intermetallic Ta₅Rh (space group C2/m) by PBEsol+DMFT => Sommerfeld constant 8.316 mJ/(mol K²)